r2SCAN meta-GGA predicts that Li4C3 (C2/m) has a density of 1.55 g/cm³, an energy above competing phases of -34 meV/atom and a cohesive energy of 4.27 eV/atom.

r2SCAN meta-GGA predicts that CuZn$_{2}$AlSe$_{4}$ (I$\bar{4}$2m, No. 121) has a density of 5.03 g/cm³, an energy above competing phases of 0 meV/atom and a cohesive energy of 3.37 eV/atom.

r2SCAN meta-GGA predicts that AcGaO$_{3}$ (Pm$\bar{3}$m, No. 221) has a density of 9.31 g/cm³, an energy above competing phases of -42 meV/atom and a cohesive energy of 5.91 eV/atom.

r2SCAN meta-GGA gives amorphous Fe84B10Ni6 (remark: a learned potential made the glass) a density of 7.57 g/cm³.

r2SCAN+rVV10 gives La$_{3}$NiCl$_{3}$ (I4$_{1}$32, No. 214) a density of 4.82 g/cm³, a cohesive energy of 4.82 eV/atom and a states at Fermi level of 0.523 per eV per atom.

r2SCAN meta-GGA gives Os$_{5}$Ir$_{2}$B$_{7}$ (P$\bar{6}$m2, No. 187) a density of 16.09 g/cm³, an energy above competing phases of 21 meV/atom, a cohesive energy of 7.26 eV/atom and a states at Fermi level of 0.24 per eV per atom.

r2SCAN+rVV10 predicts that Sc$_{4}$Cr$_{5}$MoO$_{24}$ (Cmm2, No. 35) has a density of 3.35 g/cm³ and a cohesive energy of 5.66 eV/atom.

r2SCAN+rVV10 gives Ag$_{2}$MnAsSe$_{4}$ (I$\bar{4}$, No. 82) a density of 5.36 g/cm³.

r2SCAN+U predicts that Fe$_{4}$W$_{2}$O$_{9}$ (C2/c, No. 15) has a density of 7.17 g/cm³.

r2SCAN meta-GGA gives glassy Co$_{0.6}$Zr$_{0.12}$Mo$_{0.08}$Si$_{0.2}$ (remark: a learned potential made the glass) a density of 7.806 g/cm³ and a formation energy of -0.167 eV/atom.

DFT (PBEsol) predicts that Al$_{2}$ZrO$_{5}$ (Cmcm, No. 63) has a density of 4.201 g/cm³, a mean distance to the nearest neighbour of 1.887 Å, a lattice constant a of 3.646 Å, a lattice constant b of 9.553 Å, a lattice constant c of 10.22 Å and a mean distance from the Zr site to its 6 nearest neighbours of 2.091 Å.

DFT (PBEsol) gives Rh13Pt3 (Amm2) a density of 14.48 g/cm³, an energy above competing phases of 2 meV/atom and a states at Fermi level of 1.34 per eV per atom.

r2SCAN meta-GGA gives YAgO (P4/nmm, No. 129) a density of 6.399 g/cm³, a mean distance to the nearest neighbour of 2.433 Å, a lattice constant a of 3.841 Å, a lattice constant c of 7.486 Å and a mean distance from the Y site to its 4 nearest neighbours of 2.217 Å.

r2SCAN meta-GGA predicts that InAl$_{5}$SbAs$_{5}$ (Pmm2, No. 25) has a density of 4.177 g/cm³, a mean distance to the nearest neighbour of 2.500 Å, a lattice constant a of 4.113 Å, a lattice constant b of 4.126 Å, a lattice constant c of 17.48 Å and a mean distance from the Sb site to its 4 nearest neighbours of 2.683 Å.

a learned potential predicts that non-crystalline SiLaYOx (Si:La:Y = 76:15:9) has a density of 3.096 g/cm³, a number density of 66.930 atoms/nm³ and a mean coordination of the cations of 4.604.

r2SCAN+rVV10 predicts that (XeF$_{2}$)(TeF$_{6}$) (R$\bar{3}$, No. 148) has a density of 3.66 g/cm³, an energy above competing phases of 44 meV/atom and a cohesive energy of 2.67 eV/atom.